DFT results

Compound, Symmetry, Case, Functional, Remark, Result
La4GeTe3, Pm-3m, -, r2SCAN+rVV10, -, atomic volume 33.0 A^3/atom
Ga2Zn3Ba, C2/m, -, r²SCAN, -, mean interband ε″ (800–2500 nm) 37
CuBiS3, Pnma, -, r²SCAN, -, "m*h,b 0.16 mₑ; hole eff. mass (c direction) 0.18 mₑ; hole eff. mass (a direction) 0.50 mₑ"
AmCs2O4, I4/mmm, -, r²SCAN, -, m* of holes parallel to the (001) plane 3.3 mₑ
AuRh2Zr, P4/mmm, -, r²SCAN, -, electronic DOS at the Fermi energy 0.72 per eV per atom
YPtAs, P63/mmc, -, r²SCAN, -, mean force-constant self-term for Y 86 N/m; mean force-constant self-term for Pt 124 N/m; mean force-constant self-term for As 156 N/m
ZrMgBa2S5, Cmc2_1, -, HSE06, -, ion-clamped dielectric constant 5.37; refraction index 2.32; linear birefringence 0.202; normal-incidence reflectance below the band gap 0.158; electronic polarizability αe 32.2 Å³ per formula unit
cubic lead titanate (100) with an orthorhombic ZrPtGe (100) overlayer, -, -, r2SCAN+rVV10, this method failed a lab check: work of separation, interface separation energy 3.53 J m-2
AlIn2LaSe6, C2/c, -, r2SCAN+rVV10, -, mean Bader charge on lanthanum atoms 1.90 e; mean Bader charge on indium atoms 1.18 e; mean Bader charge on aluminum atoms 2.21 e; mean Bader charge on selenium atoms -1.08 e
orthorhombic Bi2GeO5 (110)/tetragonal copper gallium diselenide (110) heterojunction, -, -, r2SCAN+rVV10 with HSE06 band edges, -, band offset VBM(film) − VBM(substrate) -2.51 eV; band offset CBM(film) − CBM(substrate) -0.343 eV
NbSnK2O6, Fm-3m, -, PBEsol, -, lowest optical-branch frequency at the BZ center (negative for an imaginary mode) 149.0 cm^-1
Sn3SiGe4, Pmm2, external pressure of 6 GPa, HSE06, doubtful, calculated lowest direct band-gap energy E_dir 0.330 eV
Ni2MgLa3, P4/mmm, -, r²SCAN, "metallic, and in good metals electrons carry most of the heat", K/μ 3.55; P-wave velocity VP 3.31 km s⁻¹; S-wave velocity VS 1.50 km s⁻¹; Debye velocity 1.69 km s⁻¹; Debye temperature TD 171 K; theoretical minimum κL 0.41 W m-1 K-1
GaIr3W2, P4/mmm, -, r²SCAN, -, Drude plasma energy ħΩ_p 6.01 eV; Fermi-surface rms average of vF 8.14 ×10⁵ m/s; ρλ 11.8 ×10⁻¹⁶ Ω m²; minimum plasma energy ħω_p 4.95 eV; largest principal plasma frequency 6.47 eV; ρ0λ along the best axis 10.2 ×10⁻¹⁶ Ω m²
GaAlRh2Fe2Ti2, P-4m2, -, r²SCAN, -, Hill shear modulus 128.0 GPa; modulus of elasticity (Hill average) 320.4 GPa; C11 386.6 GPa; C12 125.7 GPa; C13 132.5 GPa
Mn2Sc6Sb, Immm, -, r²SCAN, -, N(EF) including spin-orbit coupling 0.61 per eV per atom